According to r2SCAN meta-GGA, Fe16 Si7 Zr6 (#139) has a total magnetic moment per formula unit of 0.00 μB.
According to r2SCAN+rVV10, Cl3 Cs1 Ga1 (#225) has a total magnetic moment per formula unit of 0.00 μB.
According to r2SCAN+rVV10, Hf1 O6 Pb1 Ti2 (#123) (remark: another spin order may be lower) has a total magnetic moment per formula unit of 1.91 μB.
According to r2SCAN meta-GGA, Mn2 S3 V1 (#193) has a total magnetic moment per formula unit of 0.00 μB.
According to TM, B1 Ru4 U1 (#191) (remark: another spin order may be lower) has a total magnetic moment per formula unit of 1.22 μB.
According to DFT (PBEsol), Cl6 Fe2 Pb1 (#162) (remark: another spin order may be lower) has a total magnetic moment per formula unit of 8.00 μB.
At the HSE06 hybrid DFT level, Al1 Be1 Na1 P2 (#10) shows a total magnetic moment per formula unit of 0.00 μB.
At the r2SCAN+rVV10 level, SiI2 (P-3m1) shows a total magnetic moment per formula unit of 0.00 μB.
According to r2SCAN meta-GGA, Co8 Hf1 Nb3 Ru4 (#221) (remark: another spin order may be lower) has a total magnetic moment per formula unit of 20.03 μB.
According to r2SCAN+rVV10, La1 N2 Pa1 Se1 (#156) has a total magnetic moment per formula unit of 0.00 μB.
According to r2SCAN meta-GGA, La3 Pt2 Sn3 (#63) has a total magnetic moment per formula unit of 0.6 μB.
According to HSE06 hybrid DFT, Ca3AgAlAs2Se2 (P21/c) has a total magnetic moment per formula unit of 0.00 μB.
According to r2SCAN meta-GGA, Ga1 Mn1 O3 (#194) (remark: another spin order may be lower) has a total magnetic moment per formula unit of 4.0 μB.
At the HSE06 hybrid DFT level, Co4 Pd3 Ru1 (#8) (remark: another spin order may be lower) shows a total magnetic moment per formula unit of 11.19 μB.
According to DFT (PBEsol), Hf2ReMn (Fm-3m) has a total magnetic moment per formula unit of 0.00 μB.
At the r2SCAN+U level, MgGeWO6 (P42nm) shows a total magnetic moment per formula unit of 0.00 μB.
At the r2SCAN meta-GGA level, Al1 Fe1 U1 (#189) (remark: doubtful) shows a total magnetic moment per formula unit of 0.64 μB.
At the r2SCAN+rVV10 level, Cr4 N5 Sc1 (#87) shows a total magnetic moment per formula unit of 0.00 μB.
At the r2SCAN meta-GGA level, UAlSi (P-6m2) shows a total magnetic moment per formula unit of 0.00 μB.
At the r2SCAN meta-GGA level, KBeVO4 (I-4) shows a total magnetic moment per formula unit of 0.00 μB.
According to r2SCAN meta-GGA, magnesium polonide (#216) has a total magnetic moment per formula unit of 0.00 μB.
According to HSE06 hybrid DFT, MnAu2Sn6 (Immm) has a total magnetic moment per formula unit of 3.47 μB.
At the r2SCAN meta-GGA level, Ba1 Cd4 Na1 (#186) shows a total magnetic moment per formula unit of 0.00 μB.
At the DFT (PBE) level, orthorhombic lithium indium disulfide shows a total magnetic moment per formula unit of 0.00 μB.